First-principles data

Calculations on intermetallic Ti4Ir [No. 87] with DFT (PBEsol) yield a calculated bandgap energy of 0.00 eV.
Calculations on Ba1 Mg1 O6 Sr1 W1 [No. 216] with r2SCAN shifted to the HSE06 gap yield a static index of refraction (electronic only) of 2.07, a high-frequency relative permittivity of 4.27, a RI at 589 nm of 2.12, an Abbe no. of 27, a direct absorption onset at α = 1 μm⁻¹ of 4.60 eV and a calculated absorption onset relative to the band gap of 0.27 eV.
With DFT (r2SCAN), we obtain for intermetallic Ca3Zn2Ga2 [No. 57] a number of electrons in occupied 3d states per Zn atom of 10, an E_F-referenced center of mass of the occupied Zn 3d partial DOS of -7.52 eV, a number of electrons in occupied 4s states per Ga atom of 1.6, an E_F-referenced center of mass of the occupied Ga 4s partial DOS of -6.12 eV, a number of electrons in occupied 4p states per Ga atom of 3.6 and an E_F-referenced center of mass of the occupied Ga 4p partial DOS of -1.80 eV.
With r2SCAN+rVV10, we obtain for Hf2ZrN4 [Pnma] a calculated bandgap energy of 0.08 eV.
With r2SCAN+SOC, we obtain for TlCuGa2Te4 (thallium copper gallium telluride) [No. 121] (remark: doubtful: it includes the strain energy of another functional's geometry) a heat of formation of -0.17 eV/atom.
Calculations on CdAlSbSe [R3m] with r2SCAN+SOC (remark: The undoped crystal's own electrons and holes change the coefficient by 10 μV/K or more up to 10¹⁸ per cm³ at 900 K, and the second set's often at heavier doping and lower temperature too. Those values hang on the gap, and on giving electrons and holes the same relaxation time. r2SCAN usually makes a gap too narrow. HSE06 gives these bands a gap of 1.06 eV) yield a thermopower S (undoped, T = 600 K) of -276 uV/K and a thermopower S (undoped, T = 900 K) of -214 uV/K.
With DFT (r2SCAN), we obtain for F2 Mg2 O3 Se1 [No. 62] an average Mg Bader charge of 1.79 e, an average Se Bader charge of 2.12 e, an average O Bader charge of -1.29 e and an average F Bader charge of -0.91 e.
Calculations on a tellurium monovacancy in Ag2 Cd1 Ge1 Se2 Te2 [No. 42] (in the growth that favours it most) with r2SCAN+rVV10 with HSE06 band edges (remark: further charges may be stable) yield a formation energy E_f of the defect with charge 0 for a Fermi level at the top of the valence band of 1.45 eV.
Calculations on AgZn2InSe4 (silver zinc indium selenide) [No. 7] with r2SCAN+rVV10 yield a bulk modulus B of 61 GPa.
Calculations on EuPdGe3 (europium palladium germanide) [No. 107] with DFT (r2SCAN) yield an average Bader volume of Eu of 20.0 Å³, an average Bader volume of Pd of 20.9 Å³ and an average Bader volume of Ge of 19.9 Å³.
With r2SCAN+SOC, we obtain for n-type conduction in C3 In2 N6 [No. 167] a S at carrier concentration 1e+18 cm⁻³ and T = 900 K of -631 uV/K, a S at carrier concentration 1e+19 cm⁻³ and T = 900 K of -434 uV/K, a S at carrier concentration 1e+20 cm⁻³ and T = 900 K of -241 uV/K and a S at carrier concentration 1e+21 cm⁻³ and T = 900 K of -85 uV/K.
Calculations on Ag1 Au1 Ba1 Ge1 Se4 [No. 5] with r2SCAN+SOC (remark: The undoped crystal's own electrons and holes change the coefficient by 10 μV/K or more up to 10¹⁸ per cm³ at 600 K and up to 10¹⁹ at 900 K, and the second set's often at heavier doping and lower temperature too. Those values hang on the gap, and on giving electrons and holes the same relaxation time. r2SCAN usually makes a gap too narrow. HSE06 gives these bands a gap of 0.81 eV) yield an intrinsic σ/τ along the most conductive axis at 300 K of 0.00075 ×10¹⁸ per Ω m s, an intrinsic σ/τ along the most conductive axis at 600 K of 0.088 ×10¹⁸ per Ω m s, an intrinsic σ/τ along the most conductive axis at 900 K of 0.56 ×10¹⁸ per Ω m s, a relaxation-time-normalized conductivity at 300 K (undoped, second-highest principal value) of 0.00064 ×10¹⁸ per Ω m s, a relaxation-time-normalized conductivity at 600 K (undoped, second-highest principal value) of 0.071 ×10¹⁸ per Ω m s and a relaxation-time-normalized conductivity at 900 K (undoped, second-highest principal value) of 0.42 ×10¹⁸ per Ω m s.
With DFT (r2SCAN), we obtain for titania [No. 5] a magnetic moment per atom of 0.00 Bohr magnetons per atom.
Calculations on D019 Mn3Ga [No. 194] with DFT (r2SCAN) yield a heat of formation of -0.15 eV/atom.
With DFT (r2SCAN), we obtain for Ru2GaGe [P4/mmm] (remark: metallic, and in good metals electrons carry most of the heat) an electronic thermal conductivity at 300 K from the Wiedemann–Franz law (PBEsol) of 59 W/mK, a Pugh ratio (K/G) of 2.85, a speed of sound (longitudinal) of 5.61 km/s, a S-wave velocity V_S of 2.74 km/s, an average elastic wave velocity v_m of 3.08 km/s, a Θ_D of 385 K and a κ_min of 1.1 W/mK.
Calculations on La2Zr2O7 (110) (Fd-3m)/GaAs (110) (F-43m) with r2SCAN+rVV10 yield a work of separation (WoS) of 0.82 J/m², a d_min (film–substrate) of 1.90 Å and a potential step due to the interface dipole of -1.84 eV.